## BaZn₂O₃ in Immm, Al atom occupying a Zn lattice site, under the most favorable growth conditions for the defect
r2SCAN with HSE06 band edges results
remark: further charges may be stable
defect formation energy at the valence band maximum (q = +1): -1.83 eV
defect formation energy at the valence band maximum (q = 0): 1.31 eV

## PtSnTe₄ in P2/m
r2SCAN+rVV10 results
44 component of the elastic stiffness tensor in Voigt notation: 35.7 GPa
55 component of the elastic stiffness tensor in Voigt notation: 23.7 GPa
66 component of the elastic stiffness tensor in Voigt notation: 11.6 GPa
15 component of the elastic stiffness tensor in Voigt notation: 3.9 GPa
25 component of the elastic stiffness tensor in Voigt notation: -13.6 GPa
35 component of the elastic stiffness tensor in Voigt notation: 11.1 GPa

## CaPdAlGe2 in I-4m2
DFT-r2SCAN results
wavelength of the dip in reflectivity: 590 nm
reflectivity at the bottom of the spectral dip: 44 %

## NdBiO₄ in P2/c
DFT-r2SCAN results
remark: 4f levels left out
hull distance: 6 meV/atom
ρ: 8.10 g/cm3
SOC-corrected formation energy: -2.073 eV/atom

## FeMoF₆ in Imma, (211) surface plane
r2SCAN+U results
surface energy σ: 0.54 J/m²

## AgMg₅O₆ in C2/m
DFT-r2SCAN results
paramagnetic Curie temperature θp: -60 K

## ScAgCuIn in F4̄3m, +2% equibiaxial strain in (001)
r2SCAN+SOC results
theoretical VBM–CBM gap: 0.00 eV

## sulvanite-type Cu₃NbS₄, Cl atom occupying a S lattice site
r2SCAN with HSE06 band edges results
zero-phonon line (ZPL) for hole capture at q = 0: 1.71 eV
Franck-Condon shift dFC for capture of a hole by a center of charge 0: 0.24 eV
avg. phonon energy (h⁺ capture at q = 0): 28 meV
S (Huang–Rhys, lower bound) for h⁺ capture at q = 0: 8.7
classical barrier height Eb for nonradiative h⁺ capture at q = 0: 2.21 eV
emission peak energy for radiative hole capture in charge state 0: 1.46 eV

## ordered Sc₂Cd₀.₅Zn₀.₅O₄ in F4̄3m, neutral H at an interstitial site, 28-atom cell, μi = μi(pure element)
DFT-HSE06 results
remark: doubtful: it includes the strain energy of another functional's geometry
ΔEf: 2.48 eV

## C₆H₄FeN₃O₄S in P1̄
r2SCAN+rVV10 results
11 component of the elastic stiffness tensor in Voigt notation: 17.7 GPa
12 component of the elastic stiffness tensor in Voigt notation: 6.5 GPa
13 component of the elastic stiffness tensor in Voigt notation: 8.8 GPa
22 component of the elastic stiffness tensor in Voigt notation: 36.8 GPa
23 component of the elastic stiffness tensor in Voigt notation: 8.0 GPa
33 component of the elastic stiffness tensor in Voigt notation: 18.4 GPa

## CdFeRh₄Al₂ in P4/mmm
DFT-PBEsol results
softest optical mode frequency at q = 0 (negative if unstable): 112.4 cm^-1

## ZnTa₂N₄ in Fd3̄m
MACE-MPA-0 (machine-learned potential) results
ΔHf: -0.84 eV/atom

## V2FeNi5 in Pbam
DFT-r2SCAN results
net magnetization: 0.03 Bohr magnetons per atom

## Rb₄FeCrO₈ in P2₁/m
r2SCAN+U results
average volume per atom: 18.4 Å^3/atom

## NbSb₃O₈ in P1, Ge atom occupying a Sb lattice site
r2SCAN, against HSE06's band edges results
donor transition level below the conduction band minimum: 1.83 eV
acceptor energy level EA measured from the top of the valence band: 1.37 eV
ionization energy of the deepest defect level, measured from the nearer band edge: 1.37 eV

## V₃Ga in Cmcm
DFT-r2SCAN results
ΔHf: -0.25 eV/atom

## V₂H in C2/m
DFT-r2SCAN results
remark: elastically unstable
46 component of the elastic stiffness tensor in Voigt notation: -29.4 GPa

## ordered Sc₀.₅Ga₀.₅N in P3̄m1, using the ScAlN₂ cell parameters
evGW@r2SCAN results
theoretical VBM–CBM gap: 1.57 eV

## MoCrAs2 in Imm2
DFT-r2SCAN results
net magnetization: 0.00 Bohr magnetons per atom

## Sr4PdGa in C2/c
DFT-r2SCAN results
ρ: 3.97 g/cm3

## orpiment (As₂S₃), 300 K
r2SCAN+rVV10 results
lattice contribution to the thermal conductivity: 3.4 W m⁻¹ K⁻¹
lattice thermal conductivity κl in the absence of isotopic disorder: 3.4 W m⁻¹ K⁻¹
lattice contribution to the thermal conductivity with 100 nm grains: 2.5 W m⁻¹ K⁻¹
lattice heat diffusivity: 2.2 mm²/s
CV per unit volume: 1.58 MJ/(m³ K)
anharmonic phonon line width in % of frequency (heat-capacity-weighted average): 1.2
experiment: As2S3 (amorphous): thermal conductivity = 0.167 W/(m K) (313 K)

## ScAu₂Al in P6₃/mmc
DFT-r2SCAN results
K0: 128 GPa

## Y3Sb2Se in C2/m
DFT-r2SCAN results
cell parameter a: 7.438 Å
cell length b: 12.87 Å
length of lattice vector c: 4.288 Å
ρ: 5.833 g/cm3
mean nearest-neighbour (NN) spacing: 3.016 Å
Sb–neighbour distance averaged over the 6 closest atoms: 3.049 Å

## cubic ZrN(100) on top of half-Heusler DyNiSb(100)
r2SCAN+rVV10 results
minimum atom–atom distance between film and substrate: 1.91 Å
interfacial dipole shift: -1.26 eV